* orthorhombic Al8O7Cl8 (Cmm2, orthorhombic): r2SCAN+rVV10 volume of the conventional unit cell (46 atoms) 702.4 Å³
* cubic V3Fe (Pm-3n, cubic): MACE-MPA-0 (machine-learned potential) unit cell volume (8 atoms) 96.86 Å³, volume per atom 12.11 Å³
* rhombohedral NaTbTe2 (R-3m, rhombohedral): MACE-MPA-0 (machine-learned potential) unit cell volume (hexagonal axes, 12 atoms) 390.9 Å³
* trigonal SnSi3 (P3m1, trigonal): rSCAN volume of the conventional unit cell 94.09 Å³, number of formula units Z 1
* YAuTl (F-43m): DFT (r2SCAN) conventional cell volume 312.8 Å³, number of formula units Z 4
* orthorhombic Bi4Ti3O12 (Aea2, orthorhombic): r2SCANh unit-cell volume (Z = 4) 974.3 Å³
* tetragonal LiAg2PS4 (I-42m, tetragonal): DFT (r2SCAN) unit cell volume 340.5 Å³, number of atoms in the cell 16, volume per atom 21.28 Å³
* tetragonal GaSn2Bi (I-42d, tetragonal): r2SCAN+rVV10 volume of the unit cell 534.1 Å³, number of formula units Z 4
* double perovskite Cs2NaHoCl6: r2SCAN+rVV10 cell volume V 1193 Å³, number of atoms in the cell 40, volume per atom 29.83 Å³
* rhombohedral AsGaSe2Te (R3m, rhombohedral): DFT (LDA) unit cell volume (hexagonal axes, 15 atoms) 349.4 Å³
* PdSn4 (Ccce): PET-OMat-S (machine-learned potential) unit cell volume (Z = 4) 498.1 Å³
* Sr2Bi2O2Se3 (C2/m): MACE-MPA-0 (machine-learned potential) cell volume V (18 atoms) 459.0 Å³, volume per atom 25.50 Å³